Computed values

According to r²SCAN, ZrGa₃ (space group I4/mmm) has an electrons per atom (filled shells, Zr 4d) of 3.3, a band centre from the Fermi level (filled shells, Zr 4d) of -2.08 eV, an electrons per atom (filled shells, Ga 4s) of 1.1, a band centre from the Fermi level (filled shells, Ga 4s) of -6.14 eV, an electrons per atom (filled shells, Ga 4p) of 2.0 and a band centre from the Fermi level (filled shells, Ga 4p) of -3.41 eV.
According to r²SCAN, YCuAsO (space group P4/nmm) has an electrons per atom (filled shells, As 4p) of 4.1, a band centre from the Fermi level (filled shells, As 4p) of -2.93 eV, an electrons per atom (filled shells, O 2p) of 4.9 and a band centre from the Fermi level (filled shells, O 2p) of -4.09 eV.
According to r²SCAN, MoPd₂Cu (space group P4/mmm) has an electrons per atom (filled shells, Mo 4d) of 5.1, a band centre from the Fermi level (filled shells, Mo 4d) of -2.64 eV, an electrons per atom (filled shells, Pd 4d) of 9.2, a band centre from the Fermi level (filled shells, Pd 4d) of -3.41 eV, an electrons per atom (filled shells, Cu 3d) of 9.8 and a band centre from the Fermi level (filled shells, Cu 3d) of -2.25 eV.
According to r²SCAN, V₁₂MoSn₃ (space group Pmmm) has an electrons per atom (filled shells, Sn 5p) of 3.2 and a band centre from the Fermi level (filled shells, Sn 5p) of -3.44 eV.